We ran PBEsol, quasi-harmonic to first order, at constant pressure, with the electrons' part, if any on SrLaNi4P4 (space group P4/mmm) and found that its PBEsol specific heat at constant pressure at room temperature is 241 J/(mol K).
When TlAgCdSe2 (space group P2/m) is calculated with PBEsol, quasi-harmonic to first order, at constant pressure, with the electrons' part, if any, the PBEsol specific heat at constant pressure at room temperature is 127.5 J/(mol K).
When SrSO4 (Pnma) is measured, the heat capacity is 107.8 J/(mol K) (298 K). We ran PBEsol, quasi-harmonic to first order, at constant pressure on strontium sulfate (SrSO4) (space group P6222) and found that its PBEsol specific heat at constant pressure at room temperature is 102.6 J/(mol K).
When SrIr3B2 (space group P6/mmm) is calculated with PBEsol, quasi-harmonic to first order, at constant pressure, with the electrons' part, if any, the PBEsol specific heat at constant pressure at room temperature is 129.6 J/(mol K).
We ran PBEsol, quasi-harmonic to first order, at constant pressure, with the electrons' part, if any on Sc3P (space group Pnma) and found that its PBEsol specific heat at constant pressure at room temperature is 95.6 J/(mol K).
When Tl3PbBi (space group I4mm) is calculated with PBEsol, quasi-harmonic to first order, at constant pressure, with the electrons' part, if any, the PBEsol specific heat at constant pressure at room temperature is 132.5 J/(mol K).
In experiments on CsCl (Pm-3m), the heat capacity is 52.5 J/(mol K) (CsCl type, 293 K). We ran PBEsol, quasi-harmonic to first order, at constant pressure, with the electrons' part, if any on B2 cesium chloride (CsCl) and found that its PBEsol specific heat at constant pressure at room temperature is 54.6 J/(mol K).
When PrThB4C4 (space group P4/m) is calculated with PBEsol, quasi-harmonic to first order, at constant pressure, the PBEsol specific heat at constant pressure at room temperature is 148 J/(mol K).
We ran PBEsol, quasi-harmonic to first order, at constant pressure, with the electrons' part, if any on BaTb2MgO5 (space group Immm) and found that its PBEsol specific heat at constant pressure at room temperature is 190.8 J/(mol K).
When Pd5Ga3 (space group Pbam) is calculated with PBEsol, quasi-harmonic to first order, at constant pressure, with the electrons' part, if any, the PBEsol specific heat at constant pressure at room temperature is 199.2 J/(mol K).
We ran PBEsol, quasi-harmonic to first order, at constant pressure on ZrNb (space group P4/mmm) and found that its PBEsol specific heat at constant pressure at room temperature is 50.6 J/(mol K).
We ran PBEsol, quasi-harmonic to first order, at constant pressure, with the electrons' part, if any on YZrSb (space group I4/mmm) and found that its PBEsol specific heat at constant pressure at room temperature is 74.7 J/(mol K).
When LaYRu4B4 (space group F222) is calculated with PBEsol, quasi-harmonic to first order, at constant pressure, with the electrons' part, if any, the PBEsol specific heat at constant pressure at room temperature is 206 J/(mol K).
We ran PBEsol, quasi-harmonic to first order, at constant pressure, with the electrons' part, if any on TmHg2Zn (space group Fm-3m) and found that its PBEsol specific heat at constant pressure at room temperature is 103.6 J/(mol K).
We ran PBEsol, quasi-harmonic to first order, at constant pressure on ReRu (space group Pmma) and found that its PBEsol specific heat at constant pressure at room temperature is 48.4 J/(mol K).
We ran PBEsol, quasi-harmonic to first order, at constant pressure on YThSbP (space group R3m) and found that its PBEsol specific heat at constant pressure at room temperature is 96.8 J/(mol K).
When Zr2RuSi2 (space group P4/mbm) is calculated with PBEsol, quasi-harmonic to first order, at constant pressure, with the electrons' part, if any, the PBEsol specific heat at constant pressure at room temperature is 112.5 J/(mol K).
We ran PBEsol, quasi-harmonic to first order, at constant pressure, with the electrons' part, if any on Y5NiPb3 (space group P63/mcm) and found that its PBEsol specific heat at constant pressure at room temperature is 226.8 J/(mol K).
We ran PBEsol, quasi-harmonic to first order, at constant pressure on U2Mo3Si4 (space group P21/c) and found that its PBEsol specific heat at constant pressure at room temperature is 209.7 J/(mol K).
When ScNi4H4 (space group I4/m) is calculated with PBEsol, quasi-harmonic to first order, at constant pressure, the PBEsol specific heat at constant pressure at room temperature is 154.8 J/(mol K).
We ran PBEsol, quasi-harmonic to first order, at constant pressure, with the electrons' part, if any on Ti3Tc2Si3C (space group P63/mcm) and found that its PBEsol specific heat at constant pressure at room temperature is 193.5 J/(mol K).
We ran PBEsol, quasi-harmonic to first order, at constant pressure on orthorhombic tungsten phosphide (WP) and found that its PBEsol specific heat at constant pressure at room temperature is 44.6 J/(mol K).
When GaP (F-43m) is measured, the heat capacity is 44.11 J/(mol K) (298.15 K). When zincblende gallium phosphide (GaP) (space group F-43m) is calculated with PBEsol, quasi-harmonic to first order, at constant pressure, the PBEsol specific heat at constant pressure at room temperature is 43.8 J/(mol K).
We ran PBEsol, quasi-harmonic to first order, at constant pressure, with the electrons' part, if any on PaPtIn (space group F-43m) and found that its PBEsol specific heat at constant pressure at room temperature is 76.2 J/(mol K).